r²SCAN+U+rVV10 gives TlSrMnCl6 (space group #147) a splitting between the top valence band and the next same-spin band of 0.04 eV.